Simulation summary

With r2SCAN+U, we obtain for FeTlCs2O4 (space group I-4, #82) a magnetic moment of 0.00 μB/formula unit.

With r²SCAN, we obtain for PtCo5MoTa (space group Amm2, #38) (remark: another spin order may be lower) a magnetic moment of 4.03 μB/formula unit.

With r²SCAN, we obtain for LaCoSi3 (space group I4mm) a magnetic moment of 0.00 μB/formula unit.

Calculations on SnBi2NiO6 (space group R3, #146) with GGA-PBE (remark: another spin order may be lower) yield a magnetic moment of 2.0 μB/formula unit.

With r2SCAN+rVV10, we obtain for Ti7Pb6BaO21 (space group P4mm, #99) a magnetic moment of 0.00 μB/formula unit.

Calculations on SnRuVTi (space group F-43m, #216) with vdW-DF-cx yield a magnetic moment of 2.86 μB/formula unit.

With LDA, we obtain for Cu4Ti3 (space group I4/mmm, #139) a magnetic moment of 0.26 μB/formula unit.

With GGA-PBEsol, we obtain for Y2Fe2Ga2C (space group C2/m) a magnetic moment of 0.00 μB/formula unit.

With r²SCAN, we obtain for SrAlO(BO3) (space group Pnma) a magnetic moment of 0.00 μB/formula unit.

Calculations on Al2Mn2BaO6 (space group I-42m, #121) with r²SCAN yield a magnetic moment of 0.00 μB/formula unit.

Calculations on Fe3Ir4 (space group I4/mmm) with r²SCAN (remark: the magnetic order is undecided) yield a magnetic moment of 2.80 μB/formula unit.

Calculations on CuLi3S2 (space group Ibam, #72) with HSE06 yield a magnetic moment of 0.00 μB/formula unit.

With r²SCAN, we obtain for OsW3C4 (space group P-6m2, #187) a magnetic moment of 0.00 μB/formula unit.

Calculations on Pt5Ni (space group P4/mmm, #123) with r2SCAN+SOC (remark: doubtful) yield a magnetic moment of 2.03 μB/formula unit.

Calculations on Sr3CoNbN4 (space group P-1) with r²SCAN yield a magnetic moment of 0.06 μB/formula unit.

With r²SCAN, we obtain for CuVSi2 (space group I4/mmm, #139) a magnetic moment of 0.00 μB/formula unit.

With r²SCAN, we obtain for CO2 (space group I-42d) a magnetic moment of 0.00 μB/formula unit.

Calculations on Ti2MoHfO8 (space group Cmm2, #35) with GGA-PBEsol (remark: another spin order may be lower) yield a magnetic moment of 2.00 μB/formula unit.

With GGA-PBEsol, we obtain for SrMn2Ge2 (space group Fmmm) (remark: doubtful: it relaxed to a cell whose proportions differ from the given one's by over 8%; another spin order may be lower) a magnetic moment of 4.19 μB/formula unit.

With r2SCAN+rVV10, we obtain for Sn5Ti3S12 (space group Pm, #6) a magnetic moment of 0.00 μB/formula unit.

With r2SCAN+U, we obtain for SnFeF6 (space group P-1, #2) a magnetic moment of 0.00 μB/formula unit.

Calculations on MnCu2Zn (space group F-43m) with r²SCAN yield a magnetic moment of 3.83 μB/formula unit.

With r²SCAN, we obtain for Al2BaGe2 (space group Pnma, #62) a magnetic moment of 0.00 μB/formula unit.

Calculations on Co5Ag6Cu (space group P3m1) with GGA-PBEsol (remark: another spin order may be lower) yield a magnetic moment of 8.98 μB/formula unit.